formula	symmetry	theory	result
Sn<sub>4</sub>Co<sub>8</sub>Y<sub>3</sub>	P6<sub>3</sub>mc, No. 186	r2SCAN	shear modulus of elasticity 48 GPa; Young's modulus (Y) 126 GPa
HfNbO4	Cmmm	r2SCAN	shear modulus of elasticity 89.3 GPa; Young's modulus (Y) 237 GPa; Poisson's ratio (μ) 0.33; volumetric mass density 7.56 g/cc; incompressibility K 227 GPa; universal anisotropy 1.7